hexagonal Zr2Se (No. 194), under biaxial strain of +0.5% in the (11-20) plane
functional: HSE06
remark: without LO-TO splitting
highest phonon wavenumber at q = 0 (without LO–TO splitting): 247 cm⁻¹

cubic AlW6Ge (No. 200)
functional: PBEsol
remark: without LO-TO splitting
highest phonon wavenumber at q = 0 (without LO–TO splitting): 349 cm⁻¹

rhombohedral Gd4Ba3O9 (No. 155)
functional: r²SCAN
remark: has imaginary modes; without LO-TO splitting
highest phonon wavenumber at q = 0 (without LO–TO splitting): 644 cm⁻¹

tetragonal SnCd3Se4 (No. 121)
functional: r²SCAN
remark: without LO-TO splitting
highest phonon wavenumber at q = 0 (without LO–TO splitting): 174 cm⁻¹

monoclinic Bi2ZnF8 (No. 12)
functional: r²SCAN
remark: without LO-TO splitting
highest phonon wavenumber at q = 0 (without LO–TO splitting): 531 cm⁻¹

rhombohedral Ti3Ta2Ge (No. 166)
functional: PBEsol
remark: without LO-TO splitting
highest phonon wavenumber at q = 0 (without LO–TO splitting): 375 cm⁻¹

monoclinic MoTa2SeS5 (No. 8)
functional: r2SCAN+rVV10
remark: has imaginary modes; without LO-TO splitting
highest phonon wavenumber at q = 0 (without LO–TO splitting): 394 cm⁻¹

BiInTe2 (R3m)
functional: r2SCAN+rVV10
remark: without LO-TO splitting
highest phonon wavenumber at q = 0 (without LO–TO splitting): 121 cm⁻¹

tetragonal Co3MoTi4 (No. 123)
functional: r²SCAN
remark: without LO-TO splitting
highest phonon wavenumber at q = 0 (without LO–TO splitting): 333 cm⁻¹

TiAgZnGa (Pmmm)
functional: PET-OMat-S (machine-learned potential)
remark: without LO-TO splitting
highest phonon wavenumber at q = 0 (without LO–TO splitting): 239 cm⁻¹

trigonal V2SiMoC4 (No. 156), under biaxial strain of -0.5% in the (0001) plane
functional: r²SCAN
remark: without LO-TO splitting
highest phonon wavenumber at q = 0 (without LO–TO splitting): 750 cm⁻¹

orthorhombic Zn2Ni3CdMg2 (No. 71), with the lattice vectors of Mg2CdPd3Zn2
functional: r²SCAN
remark: without LO-TO splitting
highest phonon wavenumber at q = 0 (without LO–TO splitting): 258 cm⁻¹